AuY3Zn2 (space group P4/mmm, no. 123) was studied in r2SCAN+SOC, where its unit-cell volume equals 136.1 Å³, its number of atoms in the cell equals 6 and its volume per atom equals 22.69 Å³.
Within BEEF-vdW, AsBi6PSc8 (space group Immm, no. 71) is found to have a unit cell volume of 824.0 Å³, a number of atoms in the cell of 32 and a volume per atom of 25.75 Å³.